Calculated properties

Ni2EuAs2 in I4/mmm, tetragonal by r2SCAN meta-GGA → mean Bader charge on europium atoms 1.38 e, mean Bader charge on nickel atoms -0.04 e, mean Bader charge on arsenic atoms -0.65 e
Ga3Ir4NbY2 in P-4m2, tetragonal by r2SCAN meta-GGA → mean Bader charge on yttrium atoms 1.84 e, mean Bader charge on niobium atoms 1.28 e, mean Bader charge on iridium atoms -1.48 e, mean Bader charge on gallium atoms 0.32 e
ScRbP2S6 in Fdd2, orthorhombic by r2SCAN+rVV10 → mean Bader charge on rubidium atoms 0.84 e, mean Bader charge on scandium atoms 1.87 e, mean Bader charge on phosphorus atoms 1.31 e, mean Bader charge on sulfur atoms -0.89 e
ordered Sc2CuGa0.5Al0.5 in R-3m, rhombohedral by r2SCAN meta-GGA → mean Bader charge on scandium atoms 1.45 e, mean Bader charge on copper atoms -1.32 e, mean Bader charge on gallium atoms -1.89 e, mean Bader charge on aluminum atoms -1.27 e
HfScMgS4 in Imma, orthorhombic by r2SCAN meta-GGA → mean Bader charge on magnesium atoms 1.67 e, mean Bader charge on scandium atoms 1.83 e, mean Bader charge on hafnium atoms 2.11 e, mean Bader charge on sulfur atoms -1.40 e
C18H48GeSi4 in R3, rhombohedral by r2SCAN+rVV10 → mean Bader charge on germanium atoms 1.02 e, mean Bader charge on silicon atoms 1.63 e, mean Bader charge on carbon atoms -0.44 e, mean Bader charge on hydrogen atoms 0.01 e
Co2Ca2GeC in Immm, orthorhombic by r2SCAN meta-GGA → mean Bader charge on calcium atoms 1.40 e, mean Bader charge on cobalt atoms -0.35 e, mean Bader charge on germanium atoms -0.69 e, mean Bader charge on carbon atoms -1.41 e
SnRu2Mg in P4/mmm, tetragonal by r2SCAN meta-GGA → mean Bader charge on magnesium atoms 1.60 e, mean Bader charge on ruthenium atoms -1.00 e, mean Bader charge on tin atoms 0.41 e
Au2Ag3Sr in P6/mmm, hexagonal by r2SCAN meta-GGA → mean Bader charge on strontium atoms 1.46 e, mean Bader charge on silver atoms -0.09 e, mean Bader charge on gold atoms -0.60 e
VCo2Pt8 in C2/m by r2SCAN meta-GGA → mean Bader charge on vanadium atoms 1.43 e, mean Bader charge on cobalt atoms 0.64 e, mean Bader charge on platinum atoms -0.34 e
Pd2SrGe in Pnma, orthorhombic by r2SCAN meta-GGA → mean Bader charge on strontium atoms 1.37 e, mean Bader charge on palladium atoms -0.62 e, mean Bader charge on germanium atoms -0.12 e
PdBa2Si in R3m, rhombohedral by r2SCAN+rVV10 → mean Bader charge on barium atoms 0.86 e, mean Bader charge on palladium atoms -1.02 e, mean Bader charge on silicon atoms -0.70 e